* orthorhombic Os₂Si₃ (osmium silicide) in Pbcn, osmium-189 Mössbauer spectra: r2SCAN mean isomer shift δ (vs. ¹⁸⁹Ir source) 0.56 mm/s